Calculated properties

Compound; Space group; Theory; Remark; Total magnetic moment per formula unit [μB]
hexagonal BaRhTe; P6₃/mmc; PBE; -; 0.00
hexagonal GePt₄Sn₃; P6₃/mmc; r²SCAN; -; 0.00
trigonal Co₄FeMn; P3m1; HSE06; -; 15.04
trigonal MoO₆WY; P312; r²SCAN; -; 0.00
hexagonal Al₆CoPb₂; P6̄2m; r²SCAN; -; 0.00
hexagonal Cu₂MgSi; P6₃/mmc; r²SCAN; -; 0.00
orthorhombic perovskite O₃ScV; -; r2SCAN+U; -; 0.00
tetragonal Ge₃Pt₂Zn; P4̄m2; r²SCAN; -; 0.00
orthorhombic B₄Mn₂Ta; Immm; PBEsol; -; 3.72
Ti7Al; P-6m2; r²SCAN; -; 0.00
Ba2UMnS6; Fm-3m; PBEsol+U; another spin order may be lower; 5.0
hexagonal LuNi₅; P6/mmm; BEEF-vdW; -; 1.58